crystal	symmetry	functional	remark	total magnetic moment [μB/formula unit]
MgTiB2O6	R-3	GGA-PBE	-	0.00
cyanochroite (K2Cu(SO4)2·6H2O)	-	r²SCAN+U+rVV10	the magnetic order is undecided	1.00
Fe-Pd-Ni compound FePd2Ni6	C2/m	HSE03	-	9.09
AlGeI4Br2	I-42m	r²SCAN+rVV10	-	0.00
zinc arsenate	R-3m	r²SCAN	-	0.00
Ni12CsGe4Te8	P-6m2	r²SCAN+rVV10	-	0.00
ReSiB3As4	P3m1	r²SCAN	-	0.00
SnPb2RbCs3Si	Cc	r²SCAN+rVV10	-	0.00
PtPdNi4	R-3m	GGA-PBE	doubtful; another spin order may be lower	2.46
lanthanum molybdenum oxide La2Mo2O7	I41/a	r²SCAN+U	-	4.00
Co2Mo2W3Sc4Li2Na	P4/mmm	r²SCAN	the magnetic order is undecided	0.54
Mn2CaSi4O12	C2	r²SCAN	another spin order may be lower	8.00
VO(OH)	Pmn21	r²SCAN+rVV10	-	2.0
CuZn4Te4O12Cl2	P-1	r²SCAN	-	0.00
barium zinc chloride BaZnCl4	Pnna	r²SCANh	-	0.00
iron zinc tin oxide FeZnSn2O6	R3	LDA	another spin order may be lower	4.13